Computed values

tetragonal Co5 Mg1 Ti4 [P4/mmm] was studied in r2SCAN (remark: the magnetic order is undecided), where its maximum on-site magnetic moment equals 1.40 Bohr magnetons, its net magnetization equals 0.28 T, its magnitude of the spin polarisation of the Fermi-level density of states equals 52 % and its energy change from FM to the most stable non-FM ordering equals 2 meV per magnetic atom.